First-principles data

HSE06 run on AlTaO4 in F-43m finished: unit-cell volume = 565.3 Å³, number of formula units Z = 4, volume per atom = 23.56 Å³
PBEsol run on ZrSn2O6 in P-31m finished: unit-cell volume (Z = 1) = 110.1 Å³
r2SCAN+U run on FeAlO3 in R-3 finished: unit-cell volume (hexagonal axes) = 281.4 Å³, number of formula units Z = 6
GFN1-xTB (tight binding) run on Ga4PAs2Sb in R3m finished: unit-cell volume (hexagonal axes, 24 atoms) = 595.8 Å³